Computed values

| formula | symmetry | case | method | remark | result |
|---|---|---|---|---|---|
| C$_{10}$H$_{12}$F$_6$FeN$_4$O$_6$S$_2$ | P$\bar{1}$, triclinic | - | r2SCAN+rVV10 | - | Fe 3d orbital occupancy per atom 6.1; normalized first moment of the occupied Fe 3d projected density of states about the VBM -3.13 eV; C 2p orbital occupancy per atom 2.4; normalized first moment of the occupied C 2p projected density of states about the VBM -6.90 eV; O 2p orbital occupancy per atom 4.8; normalized first moment of the occupied O 2p projected density of states about the VBM -5.15 eV |
| Ba$_2$ErCl$_7$(010) | P2$_1$/c, monoclinic | top layer Cl, then Er, from the bulk band edges | HSE06 | 4f levels left out | surface electron affinity χ 2.11 eV |